Nb2As3 (C2/m, monoclinic) was studied in PBEsol, where its unit cell volume (Z = 4) equals 371.6 Å³ and its volume per atom equals 18.58 Å³. Within r2SCAN, Ni4HgSb (C2/m, monoclinic) is found to have a unit cell volume of 163.7 Å³, a number of atoms in the cell of 12 and a volume per atom of 13.64 Å³. GaAl6BN8 (P-42m, tetragonal) was studied in PBE, where its unit cell volume (Z = 1) equals 161.9 Å³. Ir3Ni3GeSi2 (P-6) was studied in PBE, where its unit cell volume (Z = 1) equals 115.4 Å³. B2 PtTi was studied in PET-OMat-S (machine-learned potential), where its unit cell volume equals 32.05 Å³ and its number of formula units Z equals 1. L12 scandium trialuminide (Pm-3m, cubic) was studied in r2SCAN, where its unit cell volume (4 atoms) equals 68.24 Å³ and its volume per atom equals 17.06 Å³. PbSn5Se6 (C2/m, monoclinic) was studied in SCAN+rVV10, where its unit cell volume equals 652.9 Å³ and its number of atoms in the cell equals 24. Within r²SCAN+rVV10, tantala (Ta2O5) (P21/m, monoclinic) (remark: doubtful: it relaxed to a cell whose proportions differ from the given one's by over 8%) is found to have a unit cell volume (Z = 2) of 160.3 Å³.